[GFN1-xTB (tight binding)] Ga5AlN6 [P31m, No. 157]: cell volume V = 154.2 Å³, number of atoms in the cell = 12
[PBEsol] Ag4S3O3 [P1]: unit cell volume (Z = 1) = 161.6 Å³
[r2SCAN] K2Li3GaO4 [Ibam]: cell volume = 505.2 Å³, number of formula units Z = 4
[PBEsol] Yb4Sb2O [I4/mmm, No. 139]: volume of the conventional unit cell (14 atoms) = 331.8 Å³
[MACE-MPA-0 (machine-learned potential)] SnGe2SiO8 [Pmmn, No. 59]: unit cell volume = 239.5 Å³, number of formula units Z = 2, volume per atom = 9.980 Å³
[HSE06] LuAu5 [F-43m, No. 216]: conventional cell volume (24 atoms) = 463.0 Å³, volume per atom = 19.29 Å³
[PBE] RbMnF4 [P2, No. 3]: unit cell volume (18 atoms) = 316.6 Å³
[r²SCAN+rVV10] TlLa3S6 [Cmc21, No. 36]: unit cell volume (40 atoms) = 1077 Å³
[HSE06] Ir4MgCd2Si [Amm2, No. 38]: unit cell volume (32 atoms) = 479.4 Å³
[r2SCAN] Fe4Co3Ni [R-3m, No. 166]: cell volume V (hexagonal axes) = 275.0 Å³, number of formula units Z = 3
[r2SCAN] Mn2CuSbN [P4/mmm, No. 123]: unit cell volume = 70.55 Å³, number of atoms in the cell = 5
[r2SCAN] Pd3NiGe8 [C2, No. 5]: unit cell volume (24 atoms) = 402.2 Å³
[r2SCAN] Ca4O3 [Pmm2, No. 25]: cell volume (Z = 10) = 1228 Å³
[rVV10] NaAsS2 [P21/c, No. 14]: cell volume = 371.7 Å³, number of formula units Z = 4
[r2SCAN] RbAgO [I4/mmm]: unit cell volume = 584.4 Å³, number of atoms in the cell = 24
[PBEsol] Mg5Ti3 [I4/mmm, No. 139]: unit cell volume (Z = 2) = 309.0 Å³